A fluorine-for-oxygen substitution in monoclinic SrCuSbOSe₂ (P2₁/m, no. 11) was studied in DFT-HSE06, where its (+1/0) CTL above the VBM equals 1.14 eV, its (+1/0) CTL below the CBM equals 0.72 eV, its (0/-1) CTL above the VBM equals 1.40 eV and its (0/-1) CTL below the CBM equals 0.46 eV.
Within DFT-r2SCAN, trigonal Cs₃RbOs₂O₈ (P3̄m1, no. 164) is found to have an in-plane (ab) hole effective mass of 22 m_0.
Within DFT-HSE06, tetragonal LaIrPdAs₂ (P4/nmm, no. 129) is found to have a theoretical VBM–CBM gap of 0.00 eV.
ZrTaGaC (P-6m2) was studied in DFT-r2SCAN, where its ε2^inter(3 eV) equals 14 and its ε2^inter(5 eV) equals 10.
tetragonal CrNb₉ (P4/mmm, no. 123) (fixed TiNb₉ cell) was studied in BEEF-vdW, where its density of electronic states g(E) within roughly 0.2 eV on either side of the Fermi level equals 1.562 states/eV per atom.
NbCoCuAl (F-43m) was studied in Hartree-Fock, where its theoretical min. direct gap equals 4.374 eV.
Within DFT-r2SCAN, tetragonal CuGa₂AsS₂ (I4̄m2, no. 119) is found to have an elastic modulus c11 of 148 GPa, an elastic modulus c12 of 31.5 GPa, an elastic modulus c13 of 61.4 GPa, an elastic modulus c33 of 113 GPa, an elastic modulus c44 of 52.7 GPa and an elastic modulus c66 of 26.2 GPa.
Within r2SCAN+rVV10, SiGe (110) covered by ZnAl₂O₄ (100), lattice match 2 is found to have a work per unit area to separate the interface into two free surfaces of 2.21 J/m2, a minimum interfacial distance of 1.74 Å and a potential step due to the interface dipole of -0.102 eV.
monoclinic In₃AlN₂SbP (Cm, no. 8) was studied in DFT-r2SCAN, where its lowest optical phonon frequency at Γ (imaginary shown as negative) equals 54.32 cm-1.
Within r2SCAN+rVV10, cubic gallium bismuthide (GaBi) (Fm3̄m, no. 225) is found to have an ε1 at 633 nm of -40 and a dielectric loss factor ε″ at 633 nm wavelength of 16.
monoclinic Nb₂FeSi₂ (C2/m, no. 12) was studied in DFT-r2SCAN, where its elastic modulus c11 equals 339 GPa, its elastic modulus c12 equals 158 GPa, its elastic modulus c13 equals 84.1 GPa, its elastic modulus c22 equals 286 GPa, its elastic modulus c23 equals 120 GPa and its elastic modulus c33 equals 366 GPa.
Within DFT (LDA), orthorhombic CuAg₅ (Cmmm, no. 65) (remark: doubtful: the k-mesh, or the interpolation on it, may be too coarse) is found to have a density of electronic states g(E) within roughly 0.2 eV on either side of the Fermi level of 0.293 states/eV per atom.